## ZnAlNO (Pmc21)
r2SCAN results
volume of the unit cell: 88.37 Å³
number of formula units Z: 2

## TaO2(NO3) (P-1)
r2SCAN+rVV10 results
volume of the unit cell (Z = 2): 175.3 Å³